Simulation summary

compound; theory; interfacial energy per unit area (γ_int) [J/m^2]
V3Si on AlSb(001); r2SCAN; 1.53
CdSe(0001) covered by PdCu; r2SCAN; 0.52
Ge(111) covered by ScGa3; r2SCAN; 0.57
diamond(110) covered by NbPd3; r2SCAN; 4.22
SiGe(100) covered by Ru2B3; r2SCAN; 1.20
YC2 on SiGe(001); r2SCAN; -0.16
InAlP2(110) covered by Cu2As; r2SCAN; 0.53
Si(110) covered by CrB; r2SCAN; 1.60